Computed values

Within r2SCAN+rVV10 shifted to the HSE06 gap, AgScTe$_2$ (P2/m, no. 10) is found to have a computed absorption threshold measured from the band-gap energy of 0.63 eV, a direct absorption edge (α = 10 μm⁻¹) of 1.81 eV, a direct-transition absorption coefficient α(589 nm) of 22 per μm and an ideal solar cell efficiency for a 0.5 μm thick absorber with direct absorption only of 16.4 %.